Calculations on amorphous Si-Al-P-O (cation ratio Si:Al:P = 51:38:11) with r2SCAN+rVV10 (remark: a learned potential made the glass) yield a density ρ of 2.530 g/cm3, a Young's modulus (Y) of 86.609 GPa, an average cation coordination of 4.123, a bond length averaged over all bonds of 1.674 Å and an E_form of -2.957 eV per atom. With r2SCAN+rVV10, we obtain for Mg2BeB2C3 in #38 a density ρ of 2.54 g/cm3, a decomposition energy (negative if stable) of 179 meV/atom, a cohesive energy (E_coh) of 5.42 eV per atom and a N(EF) of 0.11 per eV per atom. With r2SCAN meta-GGA, we obtain for Zn2SnS4 in #82 a density ρ of 4.00 g/cm3, a decomposition energy (negative if stable) of 45 meV/atom and a cohesive energy (E_coh) of 3.28 eV per atom. With optB86b-vdW, we obtain for Si2Se in #59 a density ρ of 3.40 g/cm3, a decomposition energy (negative if stable) of 135 meV/atom and a N(EF) of 0.05 per eV per atom.